First-principles data

[r²SCAN] Sc3Te2S2 (space group C2/m): cell volume V = 334.2 Å³, number of formula units Z = 2
[r²SCAN] Na2Li3(N3)5 (space group C2/m): cell volume V = 483.6 Å³, number of formula units Z = 2, volume per atom = 12.09 Å³
[PBEsol] Nb2O5 (space group P2/m): cell volume V (7 atoms) = 96.16 Å³
[PBEsol] Fe2Sb (space group P4/nmm): cell volume V (6 atoms) = 90.37 Å³
[r²SCAN] TiRh6In5 (space group Cmmm): cell volume V (Z = 2) = 387.6 Å³
[MACE-MPA-0 (machine-learned potential)] MnFe2CoPd8 (space group Pmm2): cell volume V (12 atoms) = 175.6 Å³
[PET-OMat-S (machine-learned potential)] Cr2ZrTiN4 (space group Pmm2): cell volume V = 79.09 Å³, number of atoms in the cell = 8, volume per atom = 9.886 Å³
[r²SCAN] Cs3TcO4 (space group I-42m): cell volume V (Z = 2) = 386.6 Å³
[HSE06] Hf5ZrC2 (space group C2/m): cell volume V = 296.2 Å³, number of formula units Z = 2
[PET-OMAD-S (machine-learned potential)] HfTiN2O (space group I4mm): cell volume V (Z = 2) = 154.5 Å³
[PBEsol] V2MnFe (space group P4/mmm): cell volume V (4 atoms) = 45.48 Å³
[PBEsol] Ba2NiCrO6 (space group P4/mmm): cell volume V = 124.1 Å³, number of formula units Z = 1, volume per atom = 12.41 Å³
[MACE-MPA-0 (machine-learned potential)] Be4RuGe (space group F-43m): cell volume V (24 atoms) = 228.3 Å³
[r²SCAN] In2GaN3 (space group P3m1): cell volume V (Z = 2) = 170.1 Å³, volume per atom = 14.17 Å³
[r²SCAN] BaAgSb (space group P63/mmc): cell volume V = 191.0 Å³, number of formula units Z = 2
[HSE06+D3] AgGaP2Se6 (space group P-31c): cell volume V = 479.6 Å³, number of formula units Z = 2